Computed values

We ran PBEsol+DMFT on the (100) surface of CaRhPtGa2 (P4/nmm) (4.2 Å film) and found that its max. long-lived d moment (PM state) is 0.023 Bohr magnetons, its largest instantaneous d-electron local moment is 1.061 Bohr magnetons and its quasiparticle mass enhancement 1/Z is 1.032.
When tetragonal AcBi2O4At (P4/mmm, #123) is calculated with r²SCAN shifted to the HSE06 gap, the n(0) is 2.57, the high-frequency dielectric constant ε∞ is 6.62, the real refractive index (589 nm) is 2.71, the birefringence in the long-wavelength limit is 0.260, the birefringence value (Δn) at λ = 589 nm is 0.192 and the threshold energy for direct absorption of 1 per micrometer is 1.60 eV.
When tetragonal Pt4AgZn5 (P4/mmm, #123) is calculated with r²SCAN, the absorptive part ε2 of the interband dielectric function averaged from 800 to 2500 nm is 22.
When a (110)-oriented cubic CoNiAl2 surface (Fm-3m, #225) is calculated with r²SCAN, the work function is 4.8 eV.
We ran OFR2 on cubic Mn3Si (Fm-3m, #225) and found that its spin moment at the Mn site is 2.45 Bohr magnetons. Experimentally, it has an ordered moment of 0.19 μB (D0_3, for Mn, 4.2 K, B/D sites).
We ran r²SCAN with hybrid band edges on the Si/B0.9Hf0.1O1.55 interface (remark: a learned potential made the glass; this method failed its lab check) and found that its Ec(insulator) - Ec(semiconductor) is 2.828 eV and its Ev(semiconductor) - Ev(insulator) is 5.524 eV.
When rhombohedral LaFeCo2 (R-3m, #166) is calculated with r²SCAN, the EFG tensor eigenvalue Vzz for Co is 6.69 ×10²¹ V/m², the ηQ(Co) is 0.00, the Co quadrupolar coupling magnitude is 68.0 MHz and the position of the highest-frequency peak in the cobalt NQR spectrum is 14.6 MHz.
When monoclinic CuAgGa2Br8 (C2, #5) is calculated with r²SCAN+D3(BJ), the lowest optical-branch frequency at the BZ center (negative for an imaginary mode) is 28.98 cm^-1, the average ε∞ is 3.587 and the isotropically averaged refractive index n(λ → ∞) is 1.894.
When monoclinic Mo2O3(PO4)2 (P2_1/m, #11) is calculated with r²SCAN shifted to the HSE06 gap, the threshold energy for direct absorption of 1 per micrometer is 3.18 eV, the computed optical absorption onset relative to Eg is 0.04 eV, the threshold energy for direct absorption of 10 per micrometer is 3.81 eV, the direct-transition absorption coefficient α(589 nm) is 0.00 per μm and the ideal solar conversion efficiency of a 0.5 micron thick PV cell without phonon-assisted absorption is 2.4 %.
We ran r²SCAN on the GaN/HfxTi1−xO2 (x = 0.7) interface (remark: a learned potential made the glass) and found that its volumetric mass density of the gate dielectric is 7.440 g/cm^3 and its gate dielectric optical permittivity ε_opt is 4.368.
When hexagonal Yb2Fe12P7 (P-6, #174) is calculated with r²SCAN, the DOS at the Fermi level is 0.58 per eV per atom.
We ran r²SCAN on cubic HfNbMnFe (F-43m, #216) and found that its unscreened intraband plasma energy is 2.65 eV, its lowest-energy plasmon is 11.51 eV, its αs (opaque sample) is 42 %, its light transmittance τv of a 10 nm layer is 13 % and its absorptive part ε2 of the interband dielectric function averaged from 800 to 2500 nm is 40.
We ran r²SCAN+rVV10 on the tetragonal TaTe4(100)/hexagonal TaSi2(10-10) interface and found that its ideal work of separation is 1.44 J/m^2, its closest atomic contact across the interface is 2.53 Å and its Φ(film) − Φ(substrate) is 1.03 eV.
When Ge substituting for Ga in TlGaO2 (C2/m) (1 in 6) is calculated with HSE06, the computed max. energy gap near EF is 1.811 eV and the computed HOMO-LUMO gap is 0.000 eV.
We ran r²SCAN on tetragonal Y2Sc4Sn3O2 (I4/mmm, #139) and found that its volume per atom is 21 A^3/atom.
We ran r²SCAN on orthorhombic UMoB4 (Cmmm, #65) (remark: metallic, and in good metals electrons carry most of the heat) and found that its bulk/shear modulus ratio is 1.14, its longitudinal sound velocity is 7.14 km/s, its transverse sound velocity is 4.54 km/s, its average sound velocity is 4.99 km/s, its Debye characteristic temperature is 677 K and its amorphous limit of the lattice thermal conductivity is 1.9 W/(m·K).
We ran r²SCAN on trigonal ordered AgIn0.5Al0.5O2 (P-3m1, #164) and found that its E above hull is 96 meV/atom, its E_coh per atom is 4.50 eV atom⁻¹ and its mass density is 6.82 g/cm^3.
We ran r²SCAN+rVV10 on triclinic C17H13BF4N2O3 (P-1, #2) and found that its E above hull is 220 meV/atom, its E_coh per atom is 5.28 eV atom⁻¹ and its mass density is 1.69 g/cm^3.
When MgBeS2 (Pnma) is calculated with r²SCAN+rVV10, the volume per atom is 17 A^3/atom.
When a (0001)-oriented hexagonal LiYGa4 surface (P-6m2, #187) (outermost layer Li, subsurface Ga and, on the other side, outermost layer Ga, subsurface Ga and Y) is calculated with r²SCAN, the mean specific surface energy is 0.85 J/m^2 and the tensile surface stress averaged over both faces and all in-plane directions is 0.7 N/m.
We ran r²SCAN on orthorhombic V2Co3Ni (Cmmm, #65) (under 10 GPa) and found that its a-axis length is 3.536 Å, its cell parameter along the b axis is 10.71 Å, its cell length c is 3.334 Å, its mass density is 8.871 g/cm^3, its mean nearest-neighbour distance is 2.406 Å and its minimum distance from Ni to its nearest neighbors is 2.430 Å.
We ran r²SCAN+U shifted to the HSE06 gap on triclinic K2FeCr2O8·2H2O (P-1, #2) and found that its computed optical absorption onset relative to Eg is 0.05 eV and its ideal solar conversion efficiency of a 0.5 micron thick PV cell without phonon-assisted absorption is 14.7 %.
When tetragonal SrYb2SbBr3 (P4/mmm, #123) is calculated with r²SCAN+rVV10, the 5d orbital population per Yb atom (occupied states) is 1.2, the band center ε_5d − E_VBM of occupied Yb states is -4.51 eV, the 4f orbital population per Yb atom (occupied states) is 13.9, the band center ε_4f − E_VBM of occupied Yb states is -0.18 eV, the 5s orbital population per Sb atom (occupied states) is 1.4 and the band center ε_5s − E_VBM of occupied Sb states is -9.63 eV.
When orthorhombic Fe5Ir (Cmmm, #65) is calculated with r²SCAN, the absorptive part of the interband relative permittivity at 3 eV is 16 and the absorptive part of the interband relative permittivity at 5 eV is 6.9.
When monoclinic BaTe3O8 (C2/c, #15) is calculated with r²SCAN, the CB effective mass me* at 9° from the a* direction is 0.43 m₀, the electron effective mass along a direction 9° from [001] is 1.1 m₀ and the me* along b is 1.4 m₀.
We ran GW (G₀W₀@r²SCAN) on triclinic NdCuW2O8 (P-1, #2) (remark: 4f levels left out) and found that its Z(VBM) is 0.65 and its quasiparticle renormalization factor Z at the CBM is 0.77.
When tetragonal Zn2AgInTe4 (I-42m, #121) is calculated with r²SCAN (remark: without LO-TO splitting), the highest Γ-point phonon frequency is 176 cm^-1.
When monoclinic Sc3Ag4Ga2 (C2/m, #12) is calculated with r²SCAN, the reflectivity at 450 nm is 44 %, the reflectivity at 550 nm is 50 %, the reflectivity at 633 nm is 55 % and the reflectivity at 650 nm is 55 %.
We ran r²SCAN on rhombohedral ordered Sr0.25Ca0.75Zn2 (R3m, #160) and found that its Sr 4d projected DOS at the Fermi level (states/eV per Sr atom) is 0.92, its Ca 3d projected DOS at the Fermi level (states/eV per Ca atom) is 0.72 and its Zn 3d projected DOS at the Fermi level (states/eV per Zn atom) is 0.008.
When tetragonal Zr4Ir (I4/m, #87) (compare: mixture) is calculated with LDA, the volume V calculated within the local density approximation (LDA) is 19.52 A^3/atom and the energy of formation ΔEf (DFT-LDA) is -0.383 eV atom⁻¹.
When tetragonal ordered In0.5Ga0.5N (I-42d, #122) (300 K) is calculated with r²SCAN, the median mean free path Λ of thermal energy carriers is 230 nm, the median group velocity vg of the heat carriers is 3.4 km/s and the median relaxation time of heat-carrying phonons is 65 ps.
When Ag6In (R-3) is calculated with r²SCAN, the reflectivity at 450 nm is 63 %, the reflectivity at 550 nm is 85 %, the reflectivity at 633 nm is 89 % and the reflectivity at 650 nm is 90 %.